Calculated properties

| formula | symmetry | theory | result |
|---|---|---|---|
| Ti4FePd3 | P4/mmm | GGA-PBEsol | volume of the conventional unit cell 115.1 Å³; number of atoms in the cell 8; volume per atom 14.39 Å³ |
| WO3 | Imma | PET-OMAD-S (machine-learned potential) | volume of the conventional unit cell 217.2 Å³; number of formula units Z 4; volume per atom 13.57 Å³ |
| CdZnO2 | P-4m2 | GGA-PBE | volume of the conventional unit cell 57.93 Å³; number of formula units Z 1 |
| fct CoPt | - | MEAM (force field) | volume of the conventional unit cell 27.01 Å³; number of formula units Z 1 |